Simulation summary

At the r²SCAN, with independent particles level, Co20Ga3B6 [Fm-3m] shows a k_film(193 nm) of 1.89, a film refractive index at 193 nm of 1.88 and a film thickness required to reach an optical density of 3 at 193 nm of 56 nm.
According to r²SCAN+rVV10 with the gap of HSE06, with independent particles, tetragonal Ca5Cu2N4 [P4/ncc, tetragonal] has a k_film(193 nm) of 1.06 and a film refractive index at 193 nm of 1.82.